Simulation summary

* strontium yttrium silver chloride (SrYAgCl6) (P-31c, #163): r2SCAN+rVV10 splitting of the top two valence bands 0.00 eV
* amorphous Ta53Ti36Ge11 oxide: r2SCAN with HSE06's shift (remark: a learned potential made the glass) calculated Tauc gap 4.391 eV, index of refraction (n) for 633 nm light 2.149
* simple cubic silicon, +0.75% (001) biaxial strain: DFT-PBEsol density of states N(E) averaged over approximately E_F ± 0.2 eV 0.429 states/eV per atom, mean Fermi speed 13.23 10⁵ m/s
* AgAsBr4 (C2/c, #15): r2SCAN+rVV10 heat of formation -0.4 eV/atom